DFT results

* triclinic RbSbH2Br8 (P-1): r2SCAN+rVV10 4p orbital population per Rb atom (occupied states) 6.0, rubidium 4p band centre (filled states only, valence band top at zero) -9.51 eV, 5s orbital population per Sb atom (occupied states) 1.4, antimony 5s band centre (filled states only, valence band top at zero) -9.92 eV, 5p orbital population per Sb atom (occupied states) 2.4, 1s orbital population per H atom (occupied states) 0.5
* monoclinic CsS2IO8 (C2/m): r2SCAN principal EFG component Vzz at the Cs site -2.29 ×10²¹ V/m², EFG asymmetry parameter η at the Cs site 0.37, magnitude of e²qQ/h at the Cs site 0.190 MHz, highest Cs NQR frequency 0.040 MHz, principal EFG component Vzz at the S site -5.59 ×10²¹ V/m², EFG asymmetry parameter η at the S site 0.43
* BaCaNi (C2/m): r2SCAN+rVV10 net spin moment 0.04 μB per atom
* ZrTaGa4 (P6/mmm): RPA@r2SCAN heat of formation -0.23 eV per atom